{"compound": "ferroelectric orthorhombic HfO2", "system": "tantalum substituting for hafnium adjacent to scandium substituting for hafnium", "method": "HSE06", "remark": "some electrons of Sc_Hf–Ta_Hf(-5) may be the host's own; Sc_Hf–Ta_Hf(-5) may not be converged", "total magnetisation (charge state -5) [μB]": 1}
{"compound": "ordered Hf0.5Zr0.5O2", "space_group": "Pc", "system": "silicon substituting for hafnium adjacent to scandium substituting for hafnium, ordered alloy phase", "method": "HSE06", "remark": "some electrons of Sc_Hf–Si_Hf(-2) may be the host's own", "total magnetisation (charge state -2) [μB]": 1}